First-principles data

hexagonal Ca(BF4)3 (#176) by r²SCAN → S_vib(50 K) 54 J/(mol K), S_vib(100 K) 138 J/(mol K), S_vib(200 K) 272 J/(mol K), S_vib(298 K) 376 J/(mol K), S_vib(600 K) 603 J/(mol K), S_vib(1000 K) 792 J/(mol K)
tetragonal VMnAs (#129) by r²SCAN → S_vib(50 K) 6.0 J/(mol K), S_vib(100 K) 25.2 J/(mol K), S_vib(200 K) 61.8 J/(mol K), S_vib(298 K) 88.2 J/(mol K), S_vib(600 K) 138.3 J/(mol K), S_vib(1000 K) 176.1 J/(mol K)
monoclinic CuMn(PO4)2 (#11) by r2SCAN+U → S_vib(50 K) 13 J/(mol K), S_vib(100 K) 48 J/(mol K), S_vib(200 K) 126 J/(mol K), S_vib(298 K) 194 J/(mol K), S_vib(600 K) 356 J/(mol K), S_vib(1000 K) 496 J/(mol K)
NiAs-type IrSn (P63/mmc) by r²SCAN → S_vib(50 K) 11.0 J/(mol K), S_vib(100 K) 31.2 J/(mol K), S_vib(200 K) 60.6 J/(mol K), S_vib(298 K) 79.4 J/(mol K), S_vib(600 K) 113.8 J/(mol K), S_vib(1000 K) 139.0 J/(mol K)
WMoF6 (R-3) by r2SCAN+U → S_vib(50 K) 19.2 J/(mol K), S_vib(100 K) 61.6 J/(mol K), S_vib(200 K) 140.8 J/(mol K), S_vib(298 K) 203.2 J/(mol K), S_vib(600 K) 328.8 J/(mol K), S_vib(1000 K) 428.0 J/(mol K)
ZnSc2Se4 (Fd-3m) by r²SCAN → S_vib(50 K) 25.2 J/(mol K), S_vib(100 K) 83.3 J/(mol K), S_vib(200 K) 178.5 J/(mol K), S_vib(298 K) 242.9 J/(mol K), S_vib(600 K) 361.2 J/(mol K), S_vib(1000 K) 449.4 J/(mol K)
monoclinic Cs2U2O7 (#12) by r²SCAN → S_vib(50 K) 55 J/(mol K), S_vib(100 K) 130 J/(mol K), S_vib(200 K) 248 J/(mol K), S_vib(298 K) 333 J/(mol K), S_vib(600 K) 506 J/(mol K), S_vib(1000 K) 641 J/(mol K); vs experimental value: standard entropy 327.75 J/(mol K) (298.15 K, adiabatic calorimetry)
orthorhombic BiAsSe (#62) by r2SCAN+rVV10 → S_vib(50 K) 24.0 J/(mol K), S_vib(100 K) 57.0 J/(mol K), S_vib(200 K) 102.0 J/(mol K), S_vib(298 K) 130.2 J/(mol K), S_vib(600 K) 181.8 J/(mol K), S_vib(1000 K) 219.9 J/(mol K)